Calculated properties

| compound | symmetry | case | functional | remark | result | experiment |
|---|---|---|---|---|---|---|
| MgScSe2 | R3m | P substituting for Se (site 1 of 2), 1 in 14 | PET-OMAD-S (machine-learned potential) | - | substitutional energy 0.7 eV | - |
| B1 N1 Ni1 Pa1 | P4/nmm | - | DFT (r2SCAN) | - | R at λ = 450 nm 46 %; R at λ = 550 nm 47 %; R at λ = 633 nm 51 %; R at λ = 650 nm 50 % | - |
| Ac3 Cd1 Na1 O6 | R-3c | - | DFT (r2SCAN) | - | E_form -2.9 eV atom⁻¹ | - |
| C1 Si3 Sn4 | P3m1 | - | MACE-MPA-0 (machine-learned potential) | - | lowest Γ-point phonon frequency excluding acoustic modes (imaginary reported as negative) 43.28 cm⁻¹ | - |
| Pu3 Rb3 Se8 Tl1 | R-3m | - | r2SCAN+rVV10 | - | density of states at the Fermi level 0.64 per eV per atom | - |
| Au3 Co1 | R-3m | - | PET-OMat-S (machine-learned potential) | - | c44 15.25 GPa; Poisson's ratio (Voigt–Reuss–Hill average) 0.437; longitudinal wave velocity of the polycrystalline aggregate 3.095 km/s; polycrystalline shear wave velocity 1.034 km/s; elastic-constant Debye temperature TD 137.7 K | - |
| Ag1 Ra1 Se3 Yb1 | Cmcm | - | r2SCAN+rVV10 | - | selenium 4p band centre (filled states only, Fermi level at zero) -2.00 eV | - |
| C₂₆H₂₆Br₂N₂O₃ | P-1 | - | r2SCAN+D3(BJ) | - | lowest Γ-point phonon frequency excluding acoustic modes (imaginary reported as negative) 15.17 cm⁻¹ | - |
| Rb3Ta2AsS11 | Cc | on the r2SCAN+rVV10 structure | LAK | - | computed Eg (direct) 2.39 eV | optical gap 2.21 eV (powder, electronic absorption spectroscopy) |
| La3AgMn4O12 | P2 | - | r2SCAN+U | - | average Bader volume of Ag 16.7 Å³; average Bader volume of La 16.9 Å³; average Bader volume of Mn 6.9 Å³; average Bader volume of O 11.2 Å³ | - |
| Cr2 Ge1 Pt9 | P4/mmm | - | DFT (r2SCAN) | - | site-projected magnetic moment of Cr 3.14 Bohr magnetons | - |
| Cu1 Hf3 N1 | Cmcm | - | DFT (r2SCAN) | - | lowest E_f (antisite pair) 3.83 eV | - |
| TiMo2Al2 | P4/mbm | - | DFT (r2SCAN) | - | bulk elastic modulus 176 GPa | - |
| Ag2 Hf1 O8 P2 | P-3 | mobile holes (h⁺) | r2SCAN+SOC | The holes are so heavy that they may hop rather than move in bands, which the calculation assumes | Seebeck coefficient (1e+18 cm⁻³ doping, 300 K) 801 μV/K; Seebeck coefficient (1e+19 cm⁻³ doping, 300 K) 602 μV/K; Seebeck coefficient (1e+20 cm⁻³ doping, 300 K) 404 μV/K; Seebeck coefficient (1e+21 cm⁻³ doping, 300 K) 204 μV/K | - |
| Ge1 O3 Sr1 | P-1 | H interstitial (Hᵢ), growth conditions giving the lowest defect formation energy | r2SCAN with HSE06 band edges | further charges may be stable | formation energy (charge +1, Fermi level at VBM) -2.32 eV; formation energy (charge -1, Fermi level at VBM) 5.64 eV | - |
| K2NiF4-type Rb₂MgF₄ | I4/mmm | 300 K | DFT (r2SCAN) | - | third- to second-order force ratio F3/F2 in percent at classical thermal displacements 21; four-phonon percentage of the total scattering rate of heat-carrying phonons 10; Wigner coherence term as a percentage of total κL 7 | - |
| C₄H₁₃NO₆P₂Zn | P-1 | - | r2SCAN+rVV10 shifted to the HSE06 gap | - | long-wavelength index of refraction 1.59; optical dielectric constant 2.53; refractive index at 589 nm 1.60; birefringence in the long-wavelength limit 0.023; double refraction for 589 nm light 0.023; Abbe number 70 | - |
| B1 N1 | F-43m | S-Mg pair (S_N–Mg_B) | hybrid DFT (HSE06) | - | spin magnetic moment in the +1 charge state 1 Bohr magnetons; spin magnetic moment in the 0 charge state 0 Bohr magnetons | - |
| a-Sc₀.₆Sn₀.₄O₁.₇/4H-SiC gate stack | - | - | DFT (r2SCAN) | a learned potential made the glass | mass density of the insulator 4.615 g/cm^3; gate dielectric optical permittivity ε_opt 3.820 | - |
| Cd4BeIn2Te8 | I-4m2 | temperature: 300, bands: hse06, carriers: electrons, doping: 19 | perturbation theory (r2SCAN) | - | ε∞ used in AMSET 8.1 | - |
| Hg2 I6 In2 Pa1 | C2/m | - | hybrid DFT (HSE06) | - | computed Eg (direct) 2.56 eV | - |
| non-crystalline Sn–Zn–In–O (22.5 at.% Sn, 10.1 at.% Zn, 4.9 at.% In and 62.5 at.% O) | - | - | DFT (r2SCAN) | a learned potential made the glass | static dielectric constant 14.275 | - |
| Ag2 As2 Ba1 Sr1 | P-3m1 | - | r2SCAN+rVV10 | - | one-dimensional r.m.s. amplitude of vibration of barium atoms at 298 K 0.098 Å; one-dimensional r.m.s. amplitude of vibration of strontium atoms at 298 K 0.100 Å; one-dimensional r.m.s. amplitude of vibration of silver atoms at 298 K 0.109 Å; one-dimensional r.m.s. amplitude of vibration of arsenic atoms at 298 K 0.101 Å | - |
| Cr1 V11 | Cmmm | - | DFT (r2SCAN) | - | density of states at the Fermi level 1.34 per eV per atom | - |
| B-Ta₂O₅ | - | Au on the Ta site (Au_Ta) | r2SCAN with HSE06 band edges | - | (+1/0) level relative to the valence band maximum 0.98 eV; (+1/0) level's depth below the conduction band minimum 3.71 eV; (0/-1) level relative to the valence band maximum 2.15 eV; (0/-1) level's depth below the conduction band minimum 2.55 eV; (-1/-2) level relative to the valence band maximum 2.29 eV; (-1/-2) level's depth below the conduction band minimum 2.40 eV | - |
| As1 Mg1 P1 Sn1 | I2₁2₁2₁ | electron transport | r2SCAN+SOC | - | highest power factor normalised by the relaxation time at 300 K with a Seebeck coefficient of magnitude no less than 100 microvolts per K 1.4 ×10¹⁰ W/(m K² s) | - |
| S1 Te4 Zn5 | Imm2 | (100) surface plane | r2SCAN+rVV10 | - | γ_surf 0.4 J m-2 | - |
| As3 P1 Zr4 | P-3m1 | - | DFT (r2SCAN) | - | absorption cross section per particle volume (C_abs/V) for a small sphere immersed in water, 400 to 700 nm 16 μm²/μm³; absorption cross section per particle volume (C_abs/V) for a small sphere immersed in water, 700 to 1350 nm 5.7 μm²/μm³ | - |
| ScGe | Cmcm | +1.5% shear strain between [001] and [100] | WC | - | density of states within about 0.2 eV of the Fermi energy 0.518 states/eV per atom; mean Fermi speed 4.364 10⁵ m/s | - |
| Al2 Co3 Zn1 | P4/mmm | at the lattice parameters of MgCo₃Al₂ | DFT (r2SCAN) | - | bulk resistivity × MFP, c direction 20.81 10⁻¹⁶ Ω m² | - |
| Ge3Si13 | P1 | (12-1) surface, ending in GeSi7 over Ge2Si6 | DFT (r2SCAN) | - | vacuum work function 4.8 eV | - |
| F4 Hf1 | P2₁/c | 600 K | DFT (r2SCAN) | - | lattice thermal conductivity along the a axis within a single 100 nm grain 2.5 W m⁻¹ K⁻¹; lattice thermal conductivity along the b axis within a single 100 nm grain 2.5 W m⁻¹ K⁻¹; intragrain lattice thermal conductivity along c for a grain size of 100 nm 2.1 W m⁻¹ K⁻¹ | - |